DFT results

Compound	Theory	Minimum distance across the interface d_min [Å]	Potential step due to the interface dipole [eV]
cubic lanthanum monotelluride (100)/tetragonal copper zinc germanium selenide (001) interface	r²SCAN+rVV10	2.67	-1.61
rhombohedral La₄Ti₃O₁₂(10-14)/orthorhombic strontium bismuth tantalate (100) interface	r²SCAN+rVV10	2.09	-1.73